First-principles data

formula, symmetry, case, functional, transition level ε(4+/3+) measured from the VBM [eV], transition level ε(4+/3+) measured down from the CBM [eV], transition level ε(3+/2+) measured from the VBM [eV], transition level ε(3+/2+) measured down from the CBM [eV], transition level ε(2+/+) measured from the VBM [eV], transition level ε(2+/+) measured down from the CBM [eV]
monoclinic hafnium(IV) oxide, "P21/c, monoclinic", nitrogen–nitrogen defect pair (N(O)–N(O)), HSE06, 1.33, 4.35, 2.09, 3.60, 2.51, 3.18